Task: estimate the r2SCAN+rVV10 result for TlIF (P2$_1$/c).
Answer: atomic volume 28.0 Å³ per atom

Task: estimate the r2SCAN+rVV10 result for Li2CdS2 (Pna21).
Answer: atomic volume 18.7 Å³ per atom

Q: What does DFT (LDA) give for Ba$_2$ZnO$_2$Cl$_2$ (C2/m)?
A: The atomic volume is 21.0 Å³ per atom.

Task: estimate the DFT (r2SCAN) result for Be$_5$Te$_3$Se$_2$ (I-4m2).
Answer: atomic volume 20.4 Å³ per atom

Q: What does DFT (r2SCAN) give for Ni$_2$Pd$_5$ (C2/c)?
A: The atomic volume is 14.0 Å³ per atom.

Task: estimate the DFT-PBEsol result for Be$_2$Cd$_3$S$_3$Te$_2$ (R3m).
Answer: atomic volume 23.7 Å³ per atom

Task: estimate the DFT (r2SCAN) result for D022 HfAl$_3$ (I4/mmm).
Answer: atomic volume 17.0 Å³ per atom

Q: What does DFT-PBEsol give for Ca$_5$Ir$_3$S$_4$O$_8$ (Amm2) (remark: doubtful)?
A: The atomic volume is 14.7 Å³ per atom.

Q: What does DFT (r2SCAN) give for Zn$_8$TeSe$_7$ (P-4m2)?
A: The atomic volume is 23.4 Å³ per atom.

Q: What does DFT-PBEsol give for BaBiSbB2O7 (R3)?
A: The atomic volume is 14.0 Å³ per atom.

Q: What does DFT (r2SCAN) give for Ca$_3$Ag$_4$Sn$_2$ (C2/m)?
A: The atomic volume is 24.4 Å³ per atom.

Task: estimate the r2SCAN+rVV10 result for HfSnCl$_6$ (R-3).
Answer: atomic volume 26.7 Å³ per atom

Task: estimate the DFT (r2SCAN) result for HfMn$_6$Ge$_6$ (P6/mmm).
Answer: atomic volume 14.0 Å³ per atom

Task: estimate the DFT (r2SCAN) result for ZrTi$_4$N (C2/c).
Answer: atomic volume 16.0 Å³ per atom

Task: estimate the hybrid DFT (HSE06) result for Cd$_3$Zn$_3$SeTe$_5$ (P3m1) (under an applied pressure of 1.5 GPa).
Answer: atomic volume 30.1 Å³ per atom

Task: estimate the r2SCAN+rVV10 result for Ca$_4$SnS$_5$ (I4/mmm).
Answer: atomic volume 23.2 Å³ per atom

Task: estimate the SG4 result for Pt$_5$Ag$_4$ (I4/mmm).
Answer: atomic volume 15.5 Å³ per atom

Task: estimate the r2SCAN+rVV10 result for AgGaSiSe$_4$ (I-4).
Answer: atomic volume 24.9 Å³ per atom

Task: estimate the r2SCAN+rVV10 result for LaSc$_3$Te$_6$ (P2$_1$/m).
Answer: atomic volume 30.0 Å³ per atom

Q: What does DFT (r2SCAN) give for Mg$_5$Rh$_4$Pd (P4/mmm)?
A: The atomic volume is 14.9 Å³ per atom.

Q: What does r2SCAN+rVV10 give for MnFeIr$_4$Co$_2$ (Pmmm) (superlattice, 1/1 stacking) (remark: doubtful)?
A: The atomic volume is 12.7 Å³ per atom.

Task: estimate the r2SCAN+SOC result for Pd$_3$Ge (I4/mcm).
Answer: atomic volume 14.9 Å³ per atom

Task: estimate the DFT (r2SCAN) result for NiRu$_4$ (I4/mmm).
Answer: atomic volume 13.1 Å³ per atom

Task: estimate the DFT (r2SCAN) result for Ca$_2$Pt$_2$ZnIn$_3$ (Cm).
Answer: atomic volume 21.8 Å³ per atom

Task: estimate the DFT (r2SCAN) result for Cu$_2$RuGa (P4/mmm).
Answer: atomic volume 12.7 Å³ per atom

Q: What does optPBE-vdW give for In3AlPAs3 (Cm)?
A: The atomic volume is 27.5 Å³ per atom.

Q: What does DFT (r2SCAN) give for Mn$_6$WCr (Amm2) (remark: doubtful)?
A: The atomic volume is 13.1 Å³ per atom.

Q: What does PET-OMAD-S (machine-learned potential) give for rhombohedral Ni$_3$C (biaxial ε$_∥$ = -1%, (10-10) plane)?
A: The atomic volume is 9.4 Å³ per atom.

Task: estimate the DFT (r2SCAN) result for ZnTiF$_6$ (R-3).
Answer: atomic volume 12.9 Å³ per atom

Task: estimate the DFT (LDA) result for BaSr$_4$Zn (P4/mmm).
Answer: atomic volume 39.1 Å³ per atom

Task: estimate the DFT (r2SCAN) result for Sc$_6$Se$_5$S (C2/m).
Answer: atomic volume 20.1 Å³ per atom

Q: What does DFT (r2SCAN) give for Zr$_4$Zn$_2$O (C2/m)?
A: The atomic volume is 17.6 Å³ per atom.